Simulation summary

With r²SCAN, we obtain for WPd7 [I4/mmm] a net moment per formula unit of 0.00 μB.
Calculations on monoclinic FeLu3Na2K2O8 [C2/m, #12] with r²SCAN+U yield a net moment per formula unit of 0.00 μB.